DFT results

Q: What does DFT-LDA give for In (Im-3m, cubic)?
A: The cell volume V is 49.76 Å³ and the number of atoms in the cell is 2.

Q: What does r2SCAN+U give for Na3V(SO4)3 (P-1, triclinic)?
A: The volume of the unit cell is 469.7 Å³, the number of atoms in the cell is 38 and the volume per atom is 12.36 Å³.